First-principles data

Crystal & Space group & Theory & Volume of the unit cell (8 atoms) [Å³] \\
\hline
rock-salt SrO & Fm-3m & r²SCAN+rVV10 & 136.8 \\